Simulation summary

Q: What does AM05 give for Ta$_{4}$Ir$_{3}$ (P6/mmm)?
A: The N(E) within ~0.2 eV of E$_{F}$ is 0.721 states/eV per atom.

Q: What does r2SCAN+U give for FeScF$_{6}$ (R$\bar{3}$)?
A: The mean Fe spin magnetic moment including the spin polarization it induces is 5 μB.

Q: What does r2SCAN+rVV10 give for tetragonal V$_{3}$S(100) covered by tetragonal In(110), coincidence cell 4?
A: The ideal work of separation (W$_{sep}$) is 2.14 J/m², the smallest cross-interface atomic separation is 2.76 Å and the contact potential across the interface is 0.477 eV.

Task: estimate the r2SCAN+rVV10 result for MnAs$_{2}$Se$_{4}$ (C2/m).
Answer: bulk modulus 29 GPa

Q: What does r²SCAN give for MgNiAl$_{9}$ (P6$_{3}$/mmc)?
A: The average Bader volume of Mg is 9.9 Å^3, the average Bader volume of Ni is 29.9 Å^3 and the average Bader volume of Al is 16.5 Å^3.

Task: estimate the r²SCAN result for LaCo$_{2}$Ga (R$\bar{3}$m).
Answer: maximum ρλ over the transport axes 27.0 ×10⁻¹⁶ Ω m²

Task: estimate the r2SCAN+rVV10 result for C10H6F4O4 (P21/c).
Answer: bulk modulus 14 GPa

Task: estimate the HSE06 result for Rb$_{2}$Cu$_{2}$HfS$_{4}$ (C222).
Answer: lowest Γ-point phonon frequency excluding acoustic modes (imaginary reported as negative) 41.77 1/cm

Q: What does r2SCAN+rVV10 give for C$_{11}$H$_{15}$N$_{3}$O$_{3}$S (P$\bar{1}$)?
A: The electron effective mass m* is 3.90 m_e.

Q: What does r2SCAN with HSE06 band edges give for a largely disordered Be$_{3}$Sc electrode on a-HfSiO$_{4}$ (remark: a learned potential made the glass; doubtful)?
A: The p-type Schottky barrier height is 5.055 eV.

Task: estimate the r²SCAN result for Y2ScN3 (Immm).
Answer: electron DOS mass m$_{de}$ 0.65 m_e, N$_{C}$ (300 K) 1.3e+19 cm^-3, energy difference between the first and second conduction bands 1.91 eV, hole eff. mass 0.51 m_e, m*$_{DOS}$,h 0.96 m_e and effective valence band density of states (300 K) 2.4e+19 cm^-3

Q: What does r²SCAN give for NdZnTl (P63/mmc)?
A: The minimum Zn–Tl interatomic distance is 2.71 Å and the minimum Nd–Zn interatomic distance is 3.33 Å.

Task: estimate the HSE06 with spin–orbit coupling result for CaSn$_{4}$Te$_{5}$ (Immm).
Answer: σ$_{a}$/τ (undoped, 300 K) 0.00042 ×10¹⁸ per Ω m s, σ$_{a}$/τ (undoped, 600 K) 0.069 ×10¹⁸ per Ω m s, σ$_{a}$/τ (undoped, 900 K) 0.56 ×10¹⁸ per Ω m s, ratio of b-axis electrical conductivity to relaxation time at 300 K without doping 0.00061 ×10¹⁸ per Ω m s, ratio of b-axis electrical conductivity to relaxation time at 600 K without doping 0.10 ×10¹⁸ per Ω m s and ratio of b-axis electrical conductivity to relaxation time at 900 K without doping 0.84 ×10¹⁸ per Ω m s

Q: What does r2SCAN+rVV10 give for Sn$_{4}$SbTe$_{2}$S (P2/m)?
A: The S 3p PDOS at E$_{F}$ (states/eV/S atom) is 0.17.

Task: estimate the derived from AMSET without the carriers' screening of phonons (r2SCAN's bands fitted to HSE06's, with spin-orbit coupling), and from the phonons' Boltzmann equation (r2SCAN) result for Hg(OH)F (mercury(II) hydroxide fluoride) (P2$_{1}$2$_{1}$2$_{1}$).
Answer: ZT_max (p-type, T = 600 K, κ$_{ph}$ scaled from 300 K) 0.099

Task: estimate the r2SCAN+rVV10 result for C$_{11}$H$_{17}$ClO$_{2}$ (P$\bar{1}$).
Answer: electron DOS mass m$_{de}$ 4.9 m_e, N$_{C}$ (300 K) 2.7e+20 cm^-3, energy difference between the first and second conduction bands 0.01 eV, hole eff. mass 9.1 m_e, m*$_{DOS}$,h 10 m_e and effective valence band density of states (300 K) 8.5e+20 cm^-3

Q: What does r²SCAN give for La$_{2}$Cr$_{2}$B$_{3}$ (Cmm2)?
A: The atomic volume is 18.6 A^3/atom.

Q: What does r2SCAN+rVV10 give for YIn$_{2}$Se$_{4}$ (R$\bar{3}$m)?
A: The bulk modulus is 32 GPa.

Q: What does r²SCAN give for Hf$_{3}$Si$_{2}$ in contact with Si(001), with segregated S?
A: The interfacial energy is 0.73 J/m².

Q: What does PBEsol give for ordered LaSc$_{0.5}$In$_{0.5}$N$_{2}$ (P4/mmm)?
A: The bulk modulus is 143 GPa.

Q: What does r2SCAN+U and HSE06 give for Mg$_{2}$MnVO$_{6}$ (P1)?
A: The ε$_{∞}$ is 5.63, the vibrational part of the static dielectric constant is 15.4, the index of refraction is 2.37, the optical birefringence is 0.171, the reflectance R (hν < E$_{g}$) is 0.166 and the electronic polarizability α$_{e}$ is 14.4 Å³ per formula unit.

Q: What does r²SCAN give for Ti$_{4}$Al (Imma)?
A: The average Bader volume of Ti is 15.4 Å^3 and the average Bader volume of Al is 22.3 Å^3.

Q: What does r²SCAN give for LiY2Os (Fm-3m)?
A: The reflectivity for light of wavelength 450 nm is 44 %, the reflectivity for light of wavelength 550 nm is 50 %, the reflectivity for light of wavelength 633 nm is 50 % and the reflectivity for light of wavelength 650 nm is 50 %.

Q: What does r2SCAN+rVV10 give for P42/mnm MgSb2O6(001) on Pm-3m BaSnO3(100), fit 2?
A: The ideal work of separation (W$_{sep}$) is 1.88 J/m², the smallest cross-interface atomic separation is 1.93 Å and the interfacial dipole is 1.11 eV.